Simulation summary

r2SCAN meta-GGA predicts that double perovskite Ca2InTaO6 (window: 80 110) has a strongest IR peak position (80–110 cm⁻¹) of 95 cm⁻¹, a maximum IR mode intensity (80–110 cm⁻¹) of 122 km/mol per formula unit, a total IR intensity per unit volume between 80 and 110 cm⁻¹ of 0.99 km/mol per Å³, a strength of the most intense infrared absorption line from 80 to 110 cm⁻¹, normalised to the whole-spectrum total of 1 % and a highest zone-centre vibrational wavenumber excluding the longitudinal-optical (LO) shift of 794 cm⁻¹.